Ni₂Ir [Cmcm]
functional: r²SCAN
rigidity modulus: 111 GPa
elastic modulus (E): 287 GPa

clinopyroxene ZnSiO₃ [C2/c], no spin
functional: r2SCAN+U+rVV10
rigidity modulus: 54.7 GPa
elastic modulus (E): 139 GPa

Sc₂Ta₃Ge₄ [Pnma]
functional: r²SCAN
rigidity modulus: 93 GPa
elastic modulus (E): 233 GPa

Y₂IrSn₄ [Amm2]
functional: r²SCAN
rigidity modulus: 26.0 GPa
elastic modulus (E): 70.0 GPa
Poisson coefficient: 0.35
calculated density: 8.06 g/cc
modulus of hydrostatic compression: 76.2 GPa
universal anisotropy: 0.42

Ti₃Cu₂ [I4/mmm]
functional: r²SCAN
rigidity modulus: 55 GPa
elastic modulus (E): 144 GPa

MgZn₂Ga₃ [Cmmm]
functional: r²SCAN
rigidity modulus: 17.2 GPa
elastic modulus (E): 47.5 GPa
Poisson coefficient: 0.38
calculated density: 6.09 g/cc
modulus of hydrostatic compression: 66.7 GPa
universal anisotropy: 1.9

CaMoO₃ [P1̄]
functional: r2SCAN+U
rigidity modulus: 83.0 GPa
elastic modulus (E): 215 GPa
Poisson coefficient: 0.30
calculated density: 5.08 g/cc
modulus of hydrostatic compression: 176 GPa
universal anisotropy: 0.41
expt.: CaMoO3 (perovskite type, Pnma): density = 5.171 g/cm³ (X-ray cell volume)

Pa2PbC [P63/mmc]
functional: r²SCAN
rigidity modulus: 48 GPa
elastic modulus (E): 123 GPa

YPt₂CuAl [I4̄m2]
functional: r²SCAN
rigidity modulus: 30.6 GPa
elastic modulus (E): 85.5 GPa
Poisson coefficient: 0.40
calculated density: 10.7 g/cc
modulus of hydrostatic compression: 133 GPa
universal anisotropy: 0.34

Sr₅Bi₃O [Pnma]
functional: r²SCAN
rigidity modulus: 16 GPa
elastic modulus (E): 42 GPa

La₄RuZn [F4̄3m]
functional: r²SCAN
rigidity modulus: 12.8 GPa
elastic modulus (E): 35.2 GPa
Poisson coefficient: 0.38
calculated density: 6.97 g/cc
modulus of hydrostatic compression: 47.9 GPa
universal anisotropy: 0.06

SnNb2Te4 [P21/c]
functional: r2SCAN+rVV10
rigidity modulus: 24 GPa
elastic modulus (E): 60 GPa